Calculated properties

Calculations on tetragonal magnesium carbodiimide [I-42d] (evaluated at temperature T = 300 K) with r²SCAN yield a median group speed of heat-conducting phonon modes of 2.8 km/s. Calculations on the (100) surface of BaNi2S4 [P21/m] (ending in S over S and 2 Ni, from the bulk band edges) with r²SCAN yield a surface electron affinity (EA) of 4.66 eV. Calculations on N_{Se} in tetragonal silicon(IV) selenide [I-42d] with r2SCAN+rVV10 with HSE06 band edges (remark: further charges may be stable) yield an E(0/-) - E_VBM of 0.57 eV and an E_CBM - E(0/-) of 2.71 eV. Calculations on monoclinic AlHO5S [C2/c] with r²SCAN yield a modulus of rigidity (G) of 59.5 GPa, a tensile modulus of 146 GPa, a Poisson's coefficient ν of 0.23, a density of 3.03 g/cm³, a bulk modulus of 81.7 GPa and an A^U of 0.90.